Calculated properties

r²SCAN predicts that GdZnAlGe2 (space group P3m1) has a unit cell volume (Z = 1) of 103.6 Å³. PET-MAD-S 1.6 (machine-learned potential) gives ScHfZn4 (space group P4/mmm) a unit cell volume (Z = 1) of 99.71 Å³. r2SCANh gives Ag3Hg2In3Te8 (space group P-4) a unit cell volume (16 atoms) of 547.5 Å³. r2SCAN+rVV10 predicts that Rb2LiPS4 (space group P-1) has a unit cell volume of 409.1 Å³ and a number of formula units Z of 2. r²SCAN gives Ca3Ru4Ge4 (space group I-43m) a unit cell volume (22 atoms) of 431.9 Å³. HSE12s gives Sr2MgGeN (space group P2_1/m) a unit cell volume (Z = 2) of 245.7 Å³ and a volume per atom of 24.57 Å³. r²SCAN gives Ti5MnSb2 (space group I4/mcm) a unit cell volume (Z = 4) of 565.8 Å³ and a volume per atom of 17.68 Å³. r²SCAN gives tetragonal Mo5Si3 (space group I4/mcm) a unit cell volume of 455.0 Å³ and a number of formula units Z of 4. PET-OMAD-S (machine-learned potential) gives InAl2SbAs2 (space group I-4m2) a unit cell volume (12 atoms) of 319.6 Å³. HISS gives Pd10MgZn (space group C2/m) a unit cell volume of 358.1 Å³ and a number of atoms in the cell of 24. r2SCAN+rVV10 predicts that Tl2H2Se (space group C2/m) has a unit cell volume (10 atoms) of 282.7 Å³. SevenNet-l3i5+D3(BJ) (machine-learned potential) predicts that H5AsCl2 (space group Imm2) has a unit cell volume of 303.0 Å³ and a number of atoms in the cell of 16. r2SCAN+SOC predicts that Mg2IrSi2 (space group P4/mbm) has a unit cell volume of 160.9 Å³ and a number of formula units Z of 2. r²SCAN gives Hf2Mn3Si4 (space group P2_1/c) a unit cell volume of 260.1 Å³, a number of formula units Z of 2 and a volume per atom of 14.45 Å³. r2SCAN+SOC gives Ta4Pt (space group I4/m) a unit cell volume of 173.5 Å³ and a number of atoms in the cell of 10. GGA-PBEsol gives ScVO4 (space group P2/c) a unit cell volume (12 atoms) of 120.8 Å³ and a volume per atom of 10.07 Å³. r²SCAN gives NaAmW2O8 (space group I-4) a unit cell volume (24 atoms) of 317.5 Å³ and a volume per atom of 13.23 Å³. r²SCAN gives LuMgScHfO6 (space group P21) a unit cell volume of 229.6 Å³ and a number of formula units Z of 2. r2SCAN+rVV10 gives Ga2TeS2 (space group Cc) a unit cell volume (Z = 4) of 507.2 Å³. SevenNet-l3i5 (machine-learned potential) gives epsilon-ZrH2 (space group I4/mmm) a unit cell volume (6 atoms) of 55.78 Å³. r²SCAN gives CsGaTeSe (space group C2/c) a unit cell volume (Z = 16) of 2349 Å³. r²SCAN predicts that CuAuSe3S (space group P2_1/m) has a unit cell volume of 260.6 Å³ and a number of atoms in the cell of 12. r²SCAN predicts that Sc3Co2Zn (space group P4/mmm) has a unit cell volume of 99.71 Å³ and a number of atoms in the cell of 6. GGA-PBEsol gives CdHg4S5 (space group I-4) a unit cell volume (20 atoms) of 504.5 Å³. r²SCAN gives Fe2Al2SiTe2 (space group R-3m) a unit cell volume (hexagonal axes, 21 atoms) of 432.2 Å³. SCAN predicts that Li4Mg3ZnAs4 (space group P-43m) has a unit cell volume of 226.1 Å³ and a number of formula units Z of 1. r²SCAN predicts that ZnAg3 (space group Pm-3m) has a unit cell volume of 66.27 Å³ and a number of formula units Z of 1. r²SCAN gives CoP2 (space group Pbca) a unit cell volume (24 atoms) of 307.9 Å³. MACE-MPA-0 (machine-learned potential) gives Ti3Mo2 (space group R-3m) a unit cell volume (hexagonal axes) of 242.7 Å³ and a number of formula units Z of 3. GGA-PBEsol predicts that MgZnSe2 (space group P3m1) has a unit cell volume (12 atoms) of 290.7 Å³. HSE06+D3(BJ) gives AlGa2Se3 (space group P-1) a unit cell volume (12 atoms) of 284.8 Å³. r²SCAN gives Cu4Zn5 (space group I4/mmm) a unit cell volume of 227.2 Å³, a number of formula units Z of 2 and a volume per atom of 12.62 Å³.